Simulation summary

Compound  Space group  Case  Theory  Remark  Result
half-Heusler LiCdP  F-43m  -  DFT-r2SCAN  -  E_form -0.57 eV atom⁻¹
KRhSe₂  #164  -  DFT-PBEsol  -  θD from the mean sound velocity 277.9 K
Li₂CdUS₄  #10  -  DFT-r2SCAN  -  conduction-band density-of-states effective mass 2.9 mₑ; CB effective density of states at room temperature 1.3e+20 cm^-3; energy separation to the next conduction band of the same spin 0.14 eV; energy offset to the CBM of the other spin channel 0.81 eV; hole eff. mass 1.8 mₑ; m*_DOS,h 3.2 mₑ
Mo(110) coating on lithium niobate-structured LiNbO₃(112̄0)  -  -  r2SCAN+rVV10  -  interfacial distance 1.42 Å
potassium plumbate (K₂PbO₃)  #36  -  DFT-HSE06  -  calculated min. direct gap 2.75 eV
Rh2Ge  Pnma  -  DFT-r2SCAN  -  C44 80.7 GPa; C55 79.7 GPa; C66 106 GPa
ordered ScSb₀.₅P₀.₅  #194  -  DFT-r2SCAN  -  real permittivity ε′ at 633 nm 10; imaginary part of the dielectric constant at a wavelength of 633 nm 12
LaPd₅  #191  -  DFT-r2SCAN  -  magnetic moment per atom 0.00 μ_B/atom
LuC₃O₆H₃  #160  -  HSE06+BSE  doubtful  binding energy of the lowest zero-momentum exciton 1.968 eV; spectral position of the lowest-energy bright exciton 5.186 eV; refractive index at 589 nm including excitonic effects 1.813
Na₃I₂Br  #139  -  r2SCAN+rVV10  -  average electron effective mass 0.31 mₑ
Mg₅CuGa₄  #123  -  DFT-r2SCAN  -  unscreened plasma frequency 8.30 eV; root-mean-square Fermi velocity 11.8 ×10⁵ m/s; ρλ 9.06 ×10⁻¹⁶ Ω m²; smallest principal plasma frequency 7.78 eV; highest plasma frequency ωp in any direction 8.54 eV; ρ × λ (best axis) 8.83 ×10⁻¹⁶ Ω m²
BaCaTe4  P4/nbm  As on Te's site  r2SCAN+rVV10 with HSE06 band edges  -  acceptor ionization energy (0/-) 0.03 eV; transition level ε(0/-) measured down from the CBM 0.82 eV
Ni₂ScTaO₆  #146  -  r2SCAN+U  -  Ta NQCC (absolute value) 593 MHz; highest NQR transition frequency for Ta 127 MHz
LaMoO4  C2/c  compare: mixture  RPBE against the same mixture relaxed again  -  RPBE energy relative to the mixture of competing phases -17 meV/atom
ordered Hf₀.₅Ti₁.₅C  #164  -  DFT-r2SCAN  -  bulk elastic modulus 142 GPa
ordered GeTe₀.₈₇₅Se₀.₁₂₅  #160  F_Te, 9b site (0.17, 0.83, 0.6)  r2SCAN+rVV10 with HSE06 band edges  -  ZPL energy for hole capture by the 0 charge state 0.45 eV; E_rel (h⁺ capture at q = 0) 0.37 eV